Task: estimate the r2SCAN+rVV10 result for monoclinic PbBrI [C2/m].
Answer: unit cell volume 467.8 Å³ and number of formula units Z 4

Task: estimate the PBEsol result for triclinic Ag2In2SeSTe2 [P1].
Answer: cell volume V 231.9 Å³, number of atoms in the cell 8 and volume per atom 28.99 Å³

Task: estimate the MS-PBEl result for Au9InSn2 [P4/mmm].
Answer: unit cell volume 220.1 Å³, number of formula units Z 1 and volume per atom 18.34 Å³

Q: What does r²SCAN give for CaYIr2Al [Imm2]?
A: The unit-cell volume (Z = 2) is 201.8 Å³ and the volume per atom is 20.18 Å³.

Q: What does SevenNet-l3i5 (machine-learned potential) give for BaAuNiSn2 [P4/nmm]?
A: The unit cell volume is 244.2 Å³ and the number of atoms in the cell is 10.

Task: estimate the r²SCAN result for monoclinic TlMgB5O10 [P21/c].
Answer: unit cell volume (68 atoms) 610.6 Å³

Q: What does PET-MAD-S 1.6+D3(BJ) (machine-learned potential) give for trigonal Se [P3121] (remark: doubtful: it relaxed to a cell whose proportions differ from the given one's by over 8%)?
A: The unit-cell volume (3 atoms) is 82.76 Å³.

Q: What does PBE give for delafossite InCuO2 [R-3m]?
A: The unit-cell volume (hexagonal axes) is 173.9 Å³ and the number of formula units Z is 3.